Calculations on Cd2Al (Immm) with DFT (r2SCAN) yield a density of states within about 0.4 eV of the Fermi energy of 0.338 states/eV per atom. With DFT (PBEsol), we obtain for Nb8AsP7 (Amm2) a density of states within about 0.4 eV of the Fermi energy of 0.269 states/eV per atom. With DFT (PBEsol), we obtain for HfFe4Al8 (I4/mmm) (at 2.5 GPa) a density of states within about 0.4 eV of the Fermi energy of 0.534 states/eV per atom, a spin polarisation in the vicinity of the Fermi level of -15.72 %, a maximum local spin moment of 1.231 μB, an E_MCA (positive: easy axis, negative: easy plane) of -0.103 meV atom⁻¹, a uniaxial magnetocrystalline anisotropy constant K_u (positive for easy axis) of -1.233 MJ/m³ and an orbital magnetic moment of the most magnetic element of 0.031 μB. With HISS, we obtain for Co substituting for Ir in Ti2IrSi2 (P4/mbm) (1 in 8) a density of states within about 0.4 eV of the Fermi energy of 0.263 states/eV per atom. Calculations on HfZr2NbS8 (I4/mmm) with DFT (PBEsol) yield a density of states within about 0.4 eV of the Fermi energy of 0.566 states/eV per atom. Calculations on Cu3AsS4 (P-43m) with optB88-vdW yield a density of states within about 0.4 eV of the Fermi energy of 0.356 states/eV per atom. With BEEF-vdW, we obtain for a substitutional lead impurity at the arsenic site (site 4 of 4) in Hf2Zr2Ni3As8 (P-4m2) (6.25% Pb substitution) a density of states within about 0.4 eV of the Fermi energy of 0.485 states/eV per atom. With DFT (r2SCAN), we obtain for a neutral vacant germanium site (5-fold site) in Ca2Cu4ZnGe3 (P-4m2) (cell size N_atoms = 30) a density of states within about 0.4 eV of the Fermi energy of 0.389 states/eV per atom. Calculations on a neutral vacant cobalt site in BaCo2P2O8 (R-3) (cell size N_atoms = 52) with DFT (PBEsol) yield a density of states within about 0.4 eV of the Fermi energy of 0.319 states/eV per atom, a spin polarisation in the vicinity of the Fermi level of -97.19 %, a M_tot per cell of 23 μB and a maximum local spin moment of 2.720 μB. With DFT (r2SCAN), we obtain for Y5Ge2O12 (C2/m) (-3.6% [100] uniaxial strain) a density of states within about 0.4 eV of the Fermi energy of 0.674 states/eV per atom, a strain energy E_s of 11.52 meV atom⁻¹ and an applied uniaxial stress (σ > 0 for tension) of -7.848 GPa. With DFT (r2SCAN), we obtain for a substitutional nickel impurity at the iridium site in CaMnIrGe2 (I-4m2) (20% Ni substitution) a density of states within about 0.4 eV of the Fermi energy of 0.399 states/eV per atom, a spin polarisation in the vicinity of the Fermi level of 14.52 %, a M_tot per cell of 15.64 μB and a maximum local spin moment of 3.483 μB. With hybrid DFT (HSE06), we obtain for LaMnAl6 (P4/mmm) (spin-unpolarized) a density of states within about 0.4 eV of the Fermi energy of 0.408 states/eV per atom. With DFT (r2SCAN), we obtain for Al substituting for Sn (6-fold site) in CuMn2Sn2 (Pmma) (25% Al) a density of states within about 0.4 eV of the Fermi energy of 0.559 states/eV per atom, a spin polarisation in the vicinity of the Fermi level of -37.57 %, a M_tot per cell of 13.03 μB and a maximum local spin moment of 3.635 μB. Calculations on a substitutional molybdenum impurity at the zirconium site in ordered Zr0.5Ti0.5Se2 (P2/m) (1 out of 4) with hybrid DFT (HSE06) yield a density of states within about 0.4 eV of the Fermi energy of 0.157 states/eV per atom, a spin polarisation in the vicinity of the Fermi level of 47.78 %, a M_tot per cell of 2.237 μB and a maximum local spin moment of 1.800 μB. With hybrid DFT (HSE06), we obtain for neutral antisite molybdenum on the vanadium sublattice in TaVMoC2 (R3m) (cell size N_atoms = 35) a density of states within about 0.4 eV of the Fermi energy of 0.480 states/eV per atom. Calculations on a neutral Sn-on-Ta antisite (site 2 of 2) in Ta3Sn (P4/mmm) (32-atom cell) with DFT (LDA) yield a density of states within about 0.4 eV of the Fermi energy of 0.656 states/eV per atom. With DFT (PBEsol), we obtain for CrIrAl2 (Fm-3m) a density of states within about 0.4 eV of the Fermi energy of 0.695 states/eV per atom, a spin polarisation in the vicinity of the Fermi level of -67.52 % and a maximum local spin moment of 2.622 μB. With hybrid DFT (HSE06), we obtain for In8SnPb (C2/m) a density of states within about 0.4 eV of the Fermi energy of 0.419 states/eV per atom and a mixing enthalpy with respect to C2/m In4Sn and C2/m In4Pb of 0.831 meV atom⁻¹. Calculations on a substitutional vanadium impurity at the hafnium site in HfPtZn (P-62m) (11.1% V substitution) with DFT (PBEsol) yield a density of states within about 0.4 eV of the Fermi energy of 0.587 states/eV per atom, a spin polarisation in the vicinity of the Fermi level of 1.66 %, a M_tot per cell of 1.824 μB and a maximum local spin moment of 1.556 μB. With AM05, we obtain for Pt3Ni2CuAl6 (Cmmm) (-2.25% biaxial strain parallel to (001), zero out-of-plane strain) a density of states within about 0.4 eV of the Fermi energy of 0.347 states/eV per atom. With hybrid DFT (HSE06), we obtain for SrInP (P4/nmm) a density of states within about 0.4 eV of the Fermi energy of 0.173 states/eV per atom. With hybrid DFT (HSE06), we obtain for Zr7CN6 (C2/m) a density of states within about 0.4 eV of the Fermi energy of 0.271 states/eV per atom. With N12, we obtain for TiNbGaC (P-6m2) a density of states within about 0.4 eV of the Fermi energy of 0.345 states/eV per atom. Calculations on HfZrTi2Ge8 (Pmm2) (1 + 1 superlattice) with DFT (PBEsol) yield a density of states within about 0.4 eV of the Fermi energy of 0.347 states/eV per atom.